We ran SevenNet-0 (machine-learned potential) on NaN3 [R-3m] and found that its elastic tensor component C44 is 9.42 GPa, its Poisson's ratio (Voigt–Reuss–Hill average) is 0.308, its speed of sound (longitudinal, polycrystalline) is 4.958 km/s, its polycrystalline shear wave velocity is 2.612 km/s and its Debye characteristic temperature from elastic data is 350.6 K.